DFT results

Q: What does DFT (PBE) give for Pd$_2$Si (palladium silicide) in Pnma?
A: The volume of the unit cell (12 atoms) is 175.3 Å³ and the volume per atom is 14.61 Å³.

Task: estimate the r2SCAN meta-GGA result for PbSnS3 in C2/m.
Answer: unit cell volume 515.3 Å³ and number of formula units Z 4

Task: estimate the DFT (PBEsol) result for Ga$_3$P$_2$As in I$\bar{4}$m2.
Answer: unit cell volume 250.9 Å³ and number of formula units Z 2

Task: estimate the TPSS result for TiPtGe in P$\bar{6}$m2.
Answer: cell volume V 46.03 Å³ and number of atoms in the cell 3

Task: estimate the r2SCAN meta-GGA result for NiFeN in P4/mmm.
Answer: volume of the conventional unit cell (3 atoms) 29.22 Å³

Task: estimate the HISS+SOC result for WPt$_2$Cu in P4/mmm.
Answer: unit cell volume (Z = 1) 56.88 Å³

Task: estimate the DFT (PBE) result for K$_2$TlIn in F$\bar{4}$3m.
Answer: cell volume V (16 atoms) 550.9 Å³ and volume per atom 34.43 Å³

Task: estimate the PBEsol+SOC result for Pb (lead) in I4$_1$/amd.
Answer: volume of the conventional unit cell (4 atoms) 125.7 Å³ and volume per atom 31.43 Å³